With GFN1-xTB (tight binding), we obtain for face-centered cubic Pt a unit-cell volume of 69.10 Å³, a number of atoms in the cell of 4 and a volume per atom of 17.27 Å³.